Calculated properties

Q: What does DFT-r2SCAN give for trigonal O6RbSbTe (space group P312, #149)?
A: The incompressibility is 57 GPa.

Task: estimate the r2SCAN + SOC result for conduction-band electrons in double perovskite Ba2MgMoO6.
Answer: largest ratio of power factor to scattering time at 300 K 16 ×10¹⁰ W/(m K² s), largest ratio of power factor to scattering time at 600 K 39 ×10¹⁰ W/(m K² s) and largest ratio of power factor to scattering time at 900 K 51 ×10¹⁰ W/(m K² s)